Computed values

r2SCAN+rVV10 shifted to the HSE06 gap gives C16H18ClNO (space group P-1, no. 2) a static index of refraction (electronic only) of 1.76, a high-frequency dielectric constant ε∞ of 3.09, a real part of the complex refractive index at 589 nm of 1.80, a Δn(λ → ∞) of 0.271, a birefringence Δn at 589 nm of 0.320 and an Abbe number of 23.

r2SCAN gives PrSO4Cl (space group P2_1/c, no. 14) an elastic stiffness C11 of 113 GPa, an elastic stiffness C12 of 47.3 GPa, an elastic stiffness C13 of 42.8 GPa, an elastic stiffness C22 of 116 GPa, an elastic stiffness C23 of 43.0 GPa and an elastic stiffness C33 of 79.9 GPa.

HSE06 predicts that holes in perovskite ScHoO3 has a thermoelectric power (TEP) at 600 K with doping of 1e+18 per cubic centimetre of 701 uV/K, a thermoelectric power (TEP) at 600 K with doping of 1e+19 per cubic centimetre of 503 uV/K, a thermoelectric power (TEP) at 600 K with doping of 1e+20 per cubic centimetre of 310 uV/K and a thermoelectric power (TEP) at 600 K with doping of 1e+21 per cubic centimetre of 151 uV/K.

r2SCAN+rVV10 predicts that Se2S (space group C2) (at 300 K) has a frequency at 50% cumulative lattice thermal conductivity of 43 1/cm and a frequency at 90% cumulative lattice thermal conductivity of 98 1/cm.

r2SCAN+rVV10 gives hcp Lu(10-11)/tetragonal SnO2(110) (remark: this method failed a lab check: work of separation) an interface separation energy of 5.01 J/m2.

r2SCAN gives Sc3ZrRu2 (space group P4/mmm) a K0 of 104 GPa.

r2SCAN gives Mo2Nb2Ta (space group Cmcm, no. 63) a lightness (L*) of 80, a color coordinate a* of 2, a CIELAB b* of 1 and a metric chroma C*ab of 2.

HSE06 gives YSe2 (space group P21/c) a calculated E_gap of 0.55 eV.

rev-vdW-DF2 predicts that TiSi5C6 (space group P3m1, no. 156) has an average electron effective mass of 0.51 mₑ.

r2SCAN gives WN2 (space group P-6m2, no. 187) a calculated Eg^dir of 1.55 eV.

r2SCAN gives Sn4V6Sc (space group R-3m, no. 166) a mean Bader effective charge QB of Sc of 1.48 e, a mean Bader effective charge QB of V of 0.51 e and a mean Bader effective charge QB of Sn of -1.14 e.

PBEsol predicts that CuNb8 (space group I4/mmm, no. 139) has a lowest zone-center optical phonon frequency (negative if imaginary) of 109.9 1/cm.

r2SCAN+rVV10 predicts that Rb3Y2NpSe6 (space group C2/m) has an electron density-of-states effective mass of 1.4 mₑ, an effective density of states for electrons at T = 300 K of 4.3e+19 cm^-3, a CB1–CB2 separation within the CBM spin channel of 0.19 eV, a hole effective mass mp* of 7.3 mₑ, a hole density-of-states effective mass of 5.8 mₑ and a Nv at 300 K of 3.5e+20 cm^-3.

r2SCAN predicts that Pu3Fe2N6 (space group I4/mmm, no. 139) has a density of states at the Fermi energy including spin-orbit interaction of 0.49 per eV per atom.

r2SCAN+rVV10 shifted to the HSE06 gap gives ReTlLiBr6 (space group P-31c, no. 163) a static index of refraction (electronic only) of 2.11, a high-frequency dielectric constant ε∞ of 4.47, a real part of the complex refractive index at 589 nm of 2.27, a Δn(λ → ∞) of 0.038, a birefringence Δn at 589 nm of 0.061 and a direct absorption onset at α = 1 μm⁻¹ of 2.58 eV.

r2SCAN predicts that Bi as a dilute alloying solute in In4Sr (space group I4/mmm, no. 139) (remark: it replaces In) has a ΔH_soln (at solute saturation) of 0.81 eV and a volume change of 15.6 Å³ per solute atom.

r2SCAN gives Ti3MoS6Se2 (space group C2/m, no. 12) a DOS near EF (about ±0.4 eV) of 0.432 states/eV per atom.

r2SCAN gives delafossite CuLaO2 (space group R-3m, no. 166) a calculated Kane energy EP of the lowest direct interband transition of 0.21 eV.

r2SCAN predicts that Zn23Zr6B (space group Fm-3m, no. 225) has an electronic density of states at the Fermi level N(EF) of 0.33 per eV per atom.

r2SCAN+rVV10 predicts that RhTlNa2Cl6 (space group R3, no. 146) has a principal component of the electric field gradient at the thallium site of 2.35 ×10²¹ V/m², an EFG asymmetry parameter η at the Tl site of 0.00, a principal component of the electric field gradient at the rhodium site of 0.144 ×10²¹ V/m² and an EFG asymmetry parameter η at the Rh site of 0.00.

r2SCAN predicts that a (120)-oriented ordered Cd0.8Zn0.2Te surface (space group I-4, no. 82) has an E_vac − E_VBM of 5.50 eV.

r2SCAN gives HfCoB4 (space group Cmmm) a bulk modulus of 247 GPa.

SevenNet-0 (machine-learned potential) predicts that Al3Ga2Ta (space group P-4m2, no. 115) has a lowest zone-center optical phonon frequency (negative if imaginary) of 62.13 1/cm.

r2SCAN predicts that WV4TiSi2 (space group P-4m2, no. 115) has a density of 7.52 g/cc, a crystal binding energy relative to isolated atoms of 5.51 eV per atom and a DOS at EF of 1.259 per eV per atom.